Within r2SCAN, monoclinic ordered MgSiP$_{1.5}$Sb$_{0.5}$ (C2) is found to have a unit cell volume of 365.5 Å³ and a number of atoms in the cell of 16.